{"formula": "hexagonal Nb2SiC", "sg": "P6_3/mmc, #194", "case": "(0001) biaxial strain, ε = +2%", "xc": "r2SCAN", "strain normal to the (0001) plane [%]": -1.960}
{"formula": "rhombohedral CdMgSSe", "sg": "R3m, #160", "case": "(0001) biaxial strain, ε = +0.75%", "xc": "r2SCAN", "strain normal to the (0001) plane [%]": -0.615}
{"formula": "hexagonal HfTe2", "sg": "P6_3mc, #186", "case": "(0001) biaxial strain, ε = -2%", "xc": "r²SCAN+rVV10", "strain normal to the (0001) plane [%]": 1.011}